Calculated properties

Compound & Space group & Case & Functional & Remark & γ$_{surf}$ [J m⁻²] \\
\hline
Co$_{2}$MoTiGe$_{2}$ & P$\bar{4}$2c & (001) surface plane, no spin & r2SCAN+rVV10 & may be polar & 3.1 \\
In$_{2}$BiTe$_{4}$ & P4/nnc & (101) surface plane, top layer half a layer of Te, then half a layer of In, half a layer of Te and Te & r2SCAN+rVV10 & - & 0.4 \\
Ca$_{10}$As$_{6}$O$_{26}$ & P$\bar{3}$ & (10$\bar{1}$2) surface plane & DFT-r2SCAN & - & 0.8 \\
V$_{3}$Ga$_{2}$MgO$_{8}$ & C2/m & (001) surface plane, top layer half a layer of Mg, then Ga & DFT-r2SCAN & - & 1.5 \\
β-germanium disulfide & - & (001) surface plane & r2SCAN+rVV10 & - & 0.1 \\
Pd$_{4}$Hf$_{3}$As$_{4}$ & Pm & (210) surface plane & DFT-r2SCAN & - & 1.1 \\
SnSb$_{3}$ & R$\bar{3}$m & (02$\bar{2}$1) surface plane & r2SCAN+rVV10 & - & 0.5 \\
NiBi$_{2}$O$_{6}$ & P4$_{2}$/mnm & (110) surface plane, top layer O, then 2 O & DFT-r2SCAN & - & 0.8 \\
NaCsSiAs$_{2}$ & Fddd & (115) surface plane & DFT-r2SCAN & - & 0.3 \\
BaSiP2 & C2/c & (11-2) surface & DFT-r2SCAN & - & 0.7 \\
Ga$_{3}$PdLa$_{3}$Si$_{2}$ & P$\bar{6}$2m & (21$\bar{3}$1) surface plane & DFT-r2SCAN & - & 1.2 \\
perovskite-type Rh$_{3}$EuB & - & (100) surface plane & r2SCAN+rVV10 & - & 2.2 \\
chalcopyrite ZnGeSb2 & I-42d & (101) surface & DFT-PBEsol & - & 0.6 \\
VTa$_{3}$N$_{4}$ & P$\bar{6}$m2 & (11$\bar{2}$0) surface plane, 7.2 Å film & DFT-PBEsol & - & 3.3 \\
YAlGeO5 & Pbam & (201) surface, ending in O over O & DFT-r2SCAN & - & 1.3 \\
tetragonal spinel copper manganite & - & (001) surface plane, top layer half a layer of Cu, then 2 O & DFT-r2SCAN & - & 0.8 \\
HgCs$_{3}$Cl$_{5}$ & Pnma & (010) surface plane, top layer Cs, then Cl & r2SCAN+rVV10 & - & 0.3 \\
SmSrNaO$_{3}$ & Imm2 & (103) surface plane & DFT-r2SCAN & - & 0.7 \\
RhSbO$_{4}$ & I4$_{1}$md & (100) surface plane, 9.8 Å film & DFT-r2SCAN & - & 1.4 \\
Ca$_{3}$As$_{4}$ & Fdd2 & (130) surface plane, top layer 2 As, then 3 Ca & r2SCAN+rVV10 & - & 0.8 \\
AlFe$_{3}$Nb$_{2}$ & P6$_{3}$/mmc & (10$\bar{1}$3) surface plane & DFT-r2SCAN & - & 2.6 \\
Ac2OsN3 & Immm & (110) surface & r2SCAN+rVV10 & - & 1.1 \\
CuPd$_{3}$Zr$_{2}$ & P4mm & (100) surface plane, top layer half a layer of ZrPd$_{2}$, then ZrPdCu & DFT-r2SCAN & - & 2.2 \\
B3P2As & P3m1 & (11-20) surface, 8.1 Å film & SCAN+rVV10 & doubtful: it includes the strain energy of another functional's geometry & 2.1 \\
BeZnO$_{2}$ & Pna2$_{1}$ & (320) surface plane & DFT-r2SCAN & - & 1.3 \\
ZrSb & Cmcm & (010) surface plane, top layer Sb, then 2 Sb & DFT-r2SCAN & - & 0.9 \\
Al2CO & I-42d & (110) surface, 7.8 Å film & DFT (LDA) & doubtful: it includes the strain energy of another functional's geometry & 2.3 \\
GaBiBa$_{2}$O$_{6}$ & Fm$\bar{3}$m & (311) surface plane & DFT-r2SCAN & - & 0.9 \\
Pd$_{6}$Pt$_{2}$V & Fmmm & (100) surface plane, 3.8 Å film & DFT-HSE06 & doubtful: it includes the strain energy of another functional's geometry & 1.6 \\
monoclinic ErNi₂B₂(101) & C2/c, monoclinic & outermost layer NiB, subsurface Er & DFT-r2SCAN & - & 2.5 \\
ZnCdMgAs$_{2}$ & I4$_{1}$/acd & (112) surface plane & DFT-r2SCAN & - & 0.4 \\
MnTa2O6 & P42/mnm & (110) surface & r2SCAN+U & - & 1.0 \\